Calculated properties

r2SCAN gives tetragonal Y5Au4Ga in P4/mmm, no. 123 a real part of the dielectric function at 633 nm of -3.8 and an imaginary permittivity ε″ at 633 nm of 12.
r2SCAN gives cubic La4Pd12Ga in Im-3m, no. 229 a real part of the dielectric function at 633 nm of 9.7 and an imaginary permittivity ε″ at 633 nm of 16.
r2SCAN gives cubic HfCoPdZn in F-43m, no. 216 a real part of the dielectric function at 633 nm of 0.87 and an imaginary permittivity ε″ at 633 nm of 17.
r2SCAN gives hexagonal DyZn5 in P6/mmm, no. 191 a real part of the dielectric function at 633 nm of 3.9 and an imaginary permittivity ε″ at 633 nm of 23.
r2SCAN predicts that tetragonal Ca2ScGaO in P4/mmm, no. 123 has a real part of the dielectric function at 633 nm of 0.65 and an imaginary permittivity ε″ at 633 nm of 21.
r2SCAN predicts that orthorhombic Hf4Al11Si in Pmmm, no. 47 has a real part of the dielectric function at 633 nm of -0.12 and an imaginary permittivity ε″ at 633 nm of 33.
r2SCAN gives tetragonal Pd3Sb in I4/mmm, no. 139 a real part of the dielectric function at 633 nm of -10 and an imaginary permittivity ε″ at 633 nm of 26.
r2SCAN gives cubic Sr2Ca6Pd in Fm-3m, no. 225 a real part of the dielectric function at 633 nm of -9.0 and an imaginary permittivity ε″ at 633 nm of 5.5.
r2SCAN predicts that orthorhombic LaNi6Zn6 in Immm, no. 71 has a real part of the dielectric function at 633 nm of -11 and an imaginary permittivity ε″ at 633 nm of 20.
r2SCAN predicts that orthorhombic MnCo3 in Pmmn, no. 59 has a real part of the dielectric function at 633 nm of -5.1 and an imaginary permittivity ε″ at 633 nm of 25.
r2SCAN predicts that trigonal CaLaZn2Si2 in P-3m1, no. 164 has a real part of the dielectric function at 633 nm of 7.4 and an imaginary permittivity ε″ at 633 nm of 21.
r2SCAN predicts that tetragonal Ca2CoCuN in P4/mmm, no. 123 has a real part of the dielectric function at 633 nm of -0.96 and an imaginary permittivity ε″ at 633 nm of 13.